Computed values

CHf3Sb (010) (space group Cmcm, No. 63); the study of adsorption in BEEF-vdW (on RPBE's structures); σ_BEEF-vdW(ΔE_ads(H)): 0.10 eV